We ran hybrid DFT (HSE06) on V_Ge in AgGeSbO5 (C2/c) (remark: further charges may be stable) and found that its (+/−) transition level above the valence band is 0.51 eV, its (+/−) transition level below the conduction band is 1.59 eV, its (−/2−) double acceptor level above the valence band is 1.57 eV, its (−/2−) double acceptor level below the conduction band is 0.54 eV, its (2−/3−) triple acceptor level above the valence band is 1.90 eV and its (2−/3−) triple acceptor level below the conduction band is 0.21 eV.

We ran DFT (r2SCAN) on Mg on Al's site next to a vacancy of Al in θ-Al2O3 (C2/m) (remark: Mg_Al–v_Al(-3) may not be converged; Mg_Al–v_Al can rearrange into a lower defect) and found that its (2−/3−) triple acceptor level above the valence band is 1.43 eV.

When V_In in Ruddlesden–Popper BaLa2In2O7 is calculated with hybrid DFT (HSE06), the (3+/+) transition level above the valence band is 0.67 eV, the (3+/+) transition level below the conduction band is 3.41 eV, the (+/0) donor level above the valence band is 1.17 eV, the (+/0) donor level below the conduction band is 2.92 eV, the (0/3−) transition level above the valence band is 1.24 eV and the (0/3−) transition level below the conduction band is 2.85 eV.

When Si_Ga in CdGaON (Pca2_1) is calculated with hybrid DFT (HSE06), the (+/0) donor level above the valence band is 1.63 eV and the (+/0) donor level below the conduction band is 0.02 eV.

We ran r2SCAN with HSE06 band edges on Sr_Ag in argyrodite-type Ag7TaS6 (Pc) (position 2a, x/a = 0.83, y/b = 0.34, z/c = 0.57) and found that its (+/0) donor level above the valence band is 1.67 eV and its (+/0) donor level below the conduction band is 0.02 eV.

When N_Se in MgCd2ZnSe4 (I-4) is calculated with DD-RSH-CAM (remark: further charges may be stable), the (+/−) transition level above the valence band is 0.80 eV and the (+/−) transition level below the conduction band is 2.05 eV.

When C_O in tetragonal SnO is calculated with r2SCAN+rVV10 with HSE06 band edges (remark: further charges may be stable), the (−/2−) double acceptor level above the valence band is 0.20 eV and the (−/2−) double acceptor level below the conduction band is 0.08 eV.

When interstitial P in Sr3Al2P4 (C2/c) is calculated with r2SCAN with HSE06 band edges, the (+/0) donor level above the valence band is 0.53 eV, the (+/0) donor level below the conduction band is 1.45 eV, the (0/−) acceptor level above the valence band is 0.95 eV and the (0/−) acceptor level below the conduction band is 1.03 eV.